| compound | symmetry | theory | remark | result |
|---|---|---|---|---|
| orthorhombic Ge2Pb2Sn | #44 | DFT-LDA | - | unit cell volume (Z = 4) 598.9 Å³ |
| η-Hf3N2 | #166 | r²SCAN+rVV10 | - | volume of the unit cell (hexagonal axes) 206.4 Å³; number of formula units Z 3 |
| orthorhombic BeNaP | #62 | r²SCAN+rVV10 | - | volume of the conventional unit cell (Z = 4) 175.1 Å³ |
| monoclinic La4SZn2 | #12 | r²SCAN | - | volume of the unit cell 414.7 Å³; number of atoms in the cell 14 |
| orthorhombic Ge2Sn | #58 | r²SCAN | - | unit-cell volume 140.3 Å³; number of formula units Z 2; volume per atom 23.38 Å³ |
| rhombohedral Br6MgMo | #148 | TM | - | unit cell volume (hexagonal axes) 632.4 Å³; number of atoms in the cell 24; volume per atom 26.35 Å³ |
| rhombohedral gallium fluoride | - | PBEsol+D3(BJ) | - | volume of the conventional unit cell (hexagonal axes) 267.0 Å³; number of atoms in the cell 24 |
| triclinic CdHgMg4Se6 | #1 | B3LYP | - | unit cell volume 338.0 Å³; number of formula units Z 1 |
| tetragonal Au2Y2Zn | #127 | r²SCAN | - | volume of the conventional unit cell (Z = 2) 225.7 Å³; volume per atom 22.57 Å³ |
| orthorhombic Au8CoCu | #65 | HSE | not the ground state; doubtful | cell volume V 332.7 Å³; number of atoms in the cell 20 |
| tetragonal Al5RhTa2 | #123 | optB86b-vdW | - | cell volume V 125.7 Å³; number of atoms in the cell 8; volume per atom 15.71 Å³ |
| TaAl2 | Cmmm | GGA-PBEsol | - | cell volume 189.8 Å³; number of formula units Z 4 |
| cubic Bi4Gd4Pd3Pt | #215 | PET-OMat-S (machine-learned potential) | - | volume of the unit cell 311.2 Å³; number of atoms in the cell 12; volume per atom 25.93 Å³ |
| orthorhombic AsNaPt | #63 | r²SCAN | - | conventional cell volume 233.4 Å³; number of formula units Z 4; volume per atom 19.45 Å³ |
| InCr4NiSe8 | F-43m | r²SCAN | - | unit cell volume 1192 Å³; number of atoms in the cell 56 |
| cubic Ge7Si | #215 | r²SCAN | - | unit cell volume 180.2 Å³; number of formula units Z 1; volume per atom 22.53 Å³ |
| tetragonal Nb3W4 | #139 | optB88-vdW | - | volume of the conventional unit cell 235.7 Å³; number of atoms in the cell 14 |
| cubic Ag2MgPm | #225 | r²SCAN | - | unit cell volume (Z = 4) 353.1 Å³ |
| monoclinic stannous chloride | #14 | r²SCAN+rVV10 | - | conventional cell volume 359.4 Å³; number of atoms in the cell 12 |
| SnZn3Te4 | P4/mmm | r²SCAN | - | unit cell volume 205.4 Å³; number of formula units Z 1 |
| trigonal Hf2Te6Ti | #164 | vdW-DF-cx | - | unit cell volume (9 atoms) 249.9 Å³ |
| cubic Fe2GaGe | #225 | GGA-PBEsol | - | cell volume V (16 atoms) 186.5 Å³; volume per atom 11.66 Å³ |
| Zr2Ag2ZnF14 | C2/m | HSE | - | conventional cell volume (38 atoms) 557.3 Å³ |
| triclinic BeLi2SiTe4 | #1 | GGA-PBEsol | - | unit-cell volume 453.2 Å³; number of atoms in the cell 16 |
| tetragonal O10Sr4Ta3 | #139 | r²SCAN | - | volume of the unit cell 465.8 Å³; number of formula units Z 2 |
| β-molybdenum monoboride | #63 | MACE-MPA-0 (machine-learned potential) | - | unit cell volume 83.15 Å³; number of atoms in the cell 8 |
| cubic GeO4Ti | #216 | r²SCAN | - | unit-cell volume 550.7 Å³; number of atoms in the cell 24; volume per atom 22.95 Å³ |
| monoclinic Ga2O5Pd | #15 | r²SCAN | - | cell volume V 699.5 Å³; number of atoms in the cell 64 |
| tetragonal LaRu2Si2Sr | #99 | r²SCAN | - | volume of the conventional unit cell (6 atoms) 135.2 Å³; volume per atom 22.53 Å³ |
| TaHgPbSb | P4/nmm | r²SCAN | - | conventional cell volume 219.4 Å³; number of atoms in the cell 8 |
| orthorhombic NbRuV4 | #38 | r²SCAN | - | unit cell volume 168.1 Å³; number of atoms in the cell 12; volume per atom 14.01 Å³ |
| monoclinic CoLaN3 | #12 | r²SCAN | - | volume of the conventional unit cell 314.2 Å³; number of formula units Z 4; volume per atom 15.71 Å³ |